DFT results

formula; symmetry; system; method; remark; result; expt.
ZrIr3; No. 194; -; r2SCAN; -; "mean Zr Bader volume 11.1 Å3; mean Ir Bader volume 17.1 Å3"; -
EuAsO2Br; No. 11; 151Eu Mössbauer effect; r2SCAN; -; "europium isomer shift referenced to EuF3 -13.1 mm/s; quadrupole coupling eQV_zz at the Eu site 11.50 mm/s; electric field gradient (EFG) V_zz at europium nuclei 9.15 ×10²¹ V/m²; EFG asymmetry parameter η at the Eu site 0.75"; -
La3ReO6Cl3; No. 176; -; r2SCAN; -; "electric field gradient (EFG) V_zz at chlorine nuclei -3.40 ×10²¹ V/m²; EFG asymmetry parameter η at the Cl site 0.47; magnitude of the Cl quadrupole coupling constant 6.71 MHz; highest NQR transition frequency for Cl 3.48 MHz"; -
BaTeSe2; No. 99; +1% biaxial strain parallel to (001); r2SCAN; -; "a-axis lattice constant 5.467 Å; lattice parameter c 4.335 Å; density ρ 5.420 g/cm3; ⟨d_NN⟩ 2.975 Å; smallest first-neighbour distance of selenium 2.809 Å; maximum first-shell bond length around selenium 2.809 Å"; -
V3Mn2Fe; No. 123; -; r2SCAN; -; "(ρλ)_max (worst transport axis) 13.0 ×10⁻¹⁶ Ω m²; degree of transport spin polarisation 82 %"; -
a-(In2O3)0.786(SiO2)0.214; -; -; r2SCAN+rVV10; a learned potential made the glass; "harmonic c_V at 500 K 0.442 J g⁻¹ K⁻¹; harmonic c_V at 600 K 0.456 J g⁻¹ K⁻¹"; -
Ba2SrV2O8; No. 166; neutral antisite Sr on the Ba sublattice (Sr_Ba), 26-atom supercell; HSE06; -; "computed largest eigenvalue gap in the neighborhood of the Fermi level 5.279 eV; computed energy gap between occupied and unoccupied states 5.279 eV"; -
Ca2Al2O5; Ima2; (110) surface; r2SCAN; may be polar; E_surf 2.3 J m-2; -
NASICON LTP; -; -; r2SCAN; -; "Li root mean square displacement (1D RMSD) at 298 K 0.278 Å; Ti root mean square displacement (1D RMSD) at 298 K 0.069 Å; P root mean square displacement (1D RMSD) at 298 K 0.069 Å; O root mean square displacement (1D RMSD) at 298 K 0.100 Å"; -
P-43m Cu3NbSe4(110) on F-43m VFeSb(110); -; -; r2SCAN+rVV10 with HSE06 band edges; -; "valence-band edge of Cu3NbSe4 above that of VFeSb -0.219 eV; conduction-band edge of Cu3NbSe4 above that of VFeSb 0.485 eV"; -
InAsSe3; No. 36; substitutional Fe on the As site (FeAs), optimal growth conditions for forming the defect; r2SCAN+rVV10 with HSE06 band edges; -; defect formation energy at mid-gap 0.51 eV; -
Ga2PAs; No. 156; -0.5% biaxial strain parallel to (0001); GLLB-SC; -; computed bandgap 1.7 eV; unstrained GaP0.5As0.5 (alloy, F-43m): band gap = 2.05 eV
YRh4CuGa2; P4/mmm; -; HSE06; -; computed bandgap 0.0 eV; -
Ti2Co2SiGe; No. 11; 2:2 superlattice; HSEsol; -; average volume per atom 13 Å^3/atom; -
SrYMg2Ni8; No. 160; -; r2SCAN; -; "average Bader charge of Sr 1.12 e; average Bader charge of Y 1.54 e; average Bader charge of Mg 1.53 e; average Bader charge of Ni -0.71 e"; -
Sc6InS4; No. 11; -; r2SCAN; -; DOS near E_F (about ±0.4 eV) 0.553 states/eV per atom; -
Ti8Sn2C3N3; No. 164; -; r2SCAN; -; "ħω_p (intraband, unscreened) 3.05 eV; lowest principal unscreened plasma frequency 2.02 eV; first (lowest) plasmon energy 14.18 eV; plasmonic quality factor −ε_1/ε_2 at 633 nm 0.17; fraction of incident sunlight absorbed by an opaque specimen 42 %; fraction of daylight transmitted by a 10-nm-thick film 25 %"; -
Ba2CaS3; No. 164; negative charge carriers (e⁻); HSE06 + SOC; -; "thermopower at 300 K for a doping level of 1e+18 cm⁻³ -500 μV/K; thermopower at 300 K for a doping level of 1e+19 cm⁻³ -304 μV/K; thermopower at 300 K for a doping level of 1e+20 cm⁻³ -128 μV/K; thermopower at 300 K for a doping level of 1e+21 cm⁻³ -31 μV/K"; -
CoNiIrGa; No. 216; -; r2SCAN; -; "Co 3d contribution to N(E_F) in states per eV per Co atom 0.44; Ni 3d contribution to N(E_F) in states per eV per Ni atom 0.73; Ir 5d contribution to N(E_F) in states per eV per Ir atom 0.47; Ga 4s contribution to N(E_F) in states per eV per Ga atom 0.028; Ga 4p contribution to N(E_F) in states per eV per Ga atom 0.16"; -
Mg2Cd2Zn2Te5Se; No. 5; -; r2SCAN; -; CBM effective mass 0.14 mₑ; -
Rb3Au3Sb2(0001) surface; No. 166; half a layer of Rb termination above Sb; r2SCAN+rVV10; -; E_surf 0.3 J m-2; -
SrTi2O5(1 1 3) surface; No. 63; -; r2SCAN; -; E_surf 0.8 J m-2; -
rock-salt CsH; Fm-3m; (111) surface, ending in half a plane of H over Cs; r2SCAN+rVV10; -; perpendicular relaxation of the outermost hydrogen atoms away from the slab's central plane -0.65 Å; -
YSc2N3; No. 164; -; HSE06; -; computed bandgap 0.9 eV; -
Ti3Ga2Al; No. 65; -; r2SCAN; -; average volume per atom 16 Å^3/atom; -
Mo2AlRh; No. 123; -; optB88-vdW; -; enthalpy of formation -0.3 eV per atom; -
Sr3Pt2In3; No. 12; -; r2SCAN; -; "stiffness coefficient c44 21.9 GPa; stiffness coefficient c55 12.9 GPa; stiffness coefficient c66 41.0 GPa; stiffness coefficient c15 2.5 GPa; stiffness coefficient c25 1.1 GPa; stiffness coefficient c35 -4.5 GPa"; -
YSiSe3; No. 14; -; HSE06; -; "optical dielectric constant 7.03; real part of the refractive index 2.65; birefringence δ 0.038; normal-incidence reflectivity from ε_∞ 0.205; electronic part of the polarisability (α_el) 19.5 Å³ per formula unit"; -
Cs2PaUS6; No. 225; -; HSE06; -; computed bandgap 1.6 eV; -
Nb5S4; No. 87; -; r2SCAN; -; "real part of the dielectric function at 633 nm 1.0; ε_2 at 633 nm 22"; -
KAg4F7; No. 8; -; r2SCAN; -; spacing between the uppermost valence band and the next one of like spin 0.00 eV; -
TaWN; No. 129; -; r2SCAN, with independent particles; -; "Im(ñ) of the film at 365 nm 2.10; index of refraction of the film at 365 nm 3.08"; -